First-principles data

Crystal & Space group & Method & Number of electrons in occupied 3d states per Cu atom & Normalized first moment of the occupied Cu 3d projected density of states about E$_F$ [eV] & Number of electrons in occupied 3d states per Zn atom & Normalized first moment of the occupied Zn 3d projected density of states about E$_F$ [eV] & Number of electrons in occupied 4s states per Ga atom & Normalized first moment of the occupied Ga 4s projected density of states about E$_F$ [eV] \\
\hline
Cu3Zn3Ga & Cmmm & r2SCAN meta-GGA & 9.8 & -3.57 & 10 & -7.69 & 1.5 & -7.01 \\